- Gd6RhCl10 [P-1]: r2SCAN+rVV10 shifted to the HSE06 gap calculated absorption onset energy minus bandgap 0.12 eV, threshold energy for direct absorption of 10 per micrometer 1.39 eV, direct absorption coefficient at 589 nm 19 per μm, ideal solar cell efficiency η (thickness L = 0.5 μm, direct absorption) 14.8 %
- Pb2SnAs2S6 [P-3]: r2SCAN+rVV10 shifted to the HSE06 gap calculated absorption onset energy minus bandgap 0.49 eV, threshold energy for direct absorption of 10 per micrometer 1.87 eV, direct absorption coefficient at 589 nm 21 per μm, ideal solar cell efficiency η (thickness L = 0.5 μm, direct absorption) 18.4 %
- Ag3PS3 [P21/c]: r2SCAN shifted to the HSE06 gap calculated absorption onset energy minus bandgap 0.33 eV, threshold energy for direct absorption of 10 per micrometer 2.84 eV, direct absorption coefficient at 589 nm 0.00 per μm, ideal solar cell efficiency η (thickness L = 0.5 μm, direct absorption) 10.3 %
- As2Se3 [P-1]: r2SCAN+rVV10 shifted to the HSE06 gap calculated absorption onset energy minus bandgap 0.38 eV, threshold energy for direct absorption of 10 per micrometer 2.64 eV, direct absorption coefficient at 589 nm 0.00 per μm, ideal solar cell efficiency η (thickness L = 0.5 μm, direct absorption) 13.7 %
- K3Pr2ErTe6 [C2/m]: r2SCAN+rVV10 shifted to the HSE06 gap (remark: 4f levels left out) calculated absorption onset energy minus bandgap 0.81 eV, threshold energy for direct absorption of 10 per micrometer 2.80 eV, direct absorption coefficient at 589 nm 0.00 per μm, ideal solar cell efficiency η (thickness L = 0.5 μm, direct absorption) 6.1 %
- Sc6RhO12 [R-3]: r2SCAN shifted to the HSE06 gap calculated absorption onset energy minus bandgap 0.08 eV, threshold energy for direct absorption of 10 per micrometer 1.60 eV, direct absorption coefficient at 589 nm 31 per μm, ideal solar cell efficiency η (thickness L = 0.5 μm, direct absorption) 30.1 %
- AgNi2IO6 [R3]: r2SCAN+U shifted to the HSE06 gap calculated absorption onset energy minus bandgap 0.50 eV, threshold energy for direct absorption of 10 per micrometer 3.10 eV, direct absorption coefficient at 589 nm 0.20 per μm, ideal solar cell efficiency η (thickness L = 0.5 μm, direct absorption) 12.6 %
- CsVS2 [C2/c]: r2SCAN+rVV10 shifted to the HSE06 gap calculated absorption onset energy minus bandgap 0.20 eV, threshold energy for direct absorption of 10 per micrometer 3.46 eV, direct absorption coefficient at 589 nm 0.83 per μm, ideal solar cell efficiency η (thickness L = 0.5 μm, direct absorption) 18.7 %